First-principles data

G₀W₀@r2SCAN gives InGa3B4O12 (space group R-3) a calculated G₀W₀ gap of 6.82 eV.

G₀W₀@r2SCAN predicts that ordered ZnTe0.5Se0.5 (space group R3m) has a calculated G₀W₀ gap of 1.88 eV. In experiments on ZnTe0.5Se0.5 (alloy, F-43m), the band gap is 2.3 eV.